compound & theory & remark & result \\
\hline
non-crystalline 55.2ZrO$_{2}$-14.9La$_{2}$O$_{3}$-16.1SiO$_{2}$-13.8TiO$_{2}$ (mol%) & r²SCAN+rVV10 & a learned potential made the glass; this method failed its lab check; its conductivities tend to be low & vibrational thermal conductivity at 100 K in the Allen–Feldman model 0.419 W/(m K); vibrational thermal conductivity at 150 K in the Allen–Feldman model 0.579 W/(m K); vibrational thermal conductivity at 200 K in the Allen–Feldman model 0.694 W/(m K); vibrational thermal conductivity at 250 K in the Allen–Feldman model 0.774 W/(m K); vibrational thermal conductivity at 400 K in the Allen–Feldman model 0.901 W/(m K); vibrational thermal conductivity at 500 K in the Allen–Feldman model 0.940 W/(m K) \\
amorphous Hf59Al41 oxynitride with 42% N & r²SCAN+rVV10 & a learned potential made the glass; this method failed its lab check; its conductivities tend to be low & vibrational thermal conductivity at 600 K in the Allen–Feldman model 0.946 W/(m K) \\
non-crystalline 80.7HfO$_{2}$-9.1Al$_{2}$O$_{3}$-4.5Ta$_{2}$O$_{5}$-5.7ZrO$_{2}$ (mol%) & r²SCAN+rVV10 & a learned potential made the glass; this method failed its lab check; its conductivities tend to be low & vibrational thermal conductivity at 600 K in the Allen–Feldman model 1.01 W/(m K) \\
non-crystalline Sb$_{38}$As$_{22}$Te$_{40}$ & r²SCAN+rVV10 & a learned potential made the glass; this method failed its lab check; its conductivities tend to be low & vibrational thermal conductivity at 600 K in the Allen–Feldman model 0.160 W/(m K) \\
amorphous Si21Te49Se30 & r²SCAN+rVV10 & a learned potential made the glass; this method failed its lab check; its conductivities tend to be low & vibrational thermal conductivity at 100 K in the Allen–Feldman model 0.107 W/(m K); vibrational thermal conductivity at 150 K in the Allen–Feldman model 0.112 W/(m K); vibrational thermal conductivity at 200 K in the Allen–Feldman model 0.115 W/(m K); vibrational thermal conductivity at 250 K in the Allen–Feldman model 0.116 W/(m K); vibrational thermal conductivity at 400 K in the Allen–Feldman model 0.118 W/(m K); vibrational thermal conductivity at 500 K in the Allen–Feldman model 0.118 W/(m K) \\
non-crystalline 73.8GeO$_{2}$-2.6La$_{2}$O$_{3}$-23.6TeO$_{2}$ (mol%) & r²SCAN+rVV10 & a learned potential made the glass; this method failed its lab check; its conductivities tend to be low & vibrational thermal conductivity at 100 K in the Allen–Feldman model 0.337 W/(m K); vibrational thermal conductivity at 150 K in the Allen–Feldman model 0.427 W/(m K); vibrational thermal conductivity at 200 K in the Allen–Feldman model 0.483 W/(m K); vibrational thermal conductivity at 250 K in the Allen–Feldman model 0.521 W/(m K); vibrational thermal conductivity at 400 K in the Allen–Feldman model 0.585 W/(m K); vibrational thermal conductivity at 500 K in the Allen–Feldman model 0.606 W/(m K) \\
non-crystalline 66.7Al$_{2}$O$_{3}$-23.8B$_{2}$O$_{3}$-9.5ZrO$_{2}$ (mol%) & r²SCAN+rVV10 & a learned potential made the glass; this method failed its lab check; its conductivities tend to be low & vibrational thermal conductivity at 600 K in the Allen–Feldman model 1.47 W/(m K) \\
non-crystalline Ge$_{24}$Se$_{76}$ & r²SCAN+rVV10 & a learned potential made the glass; this method failed its lab check; its conductivities tend to be low & vibrational thermal conductivity at 600 K in the Allen–Feldman model 0.140 W/(m K) \\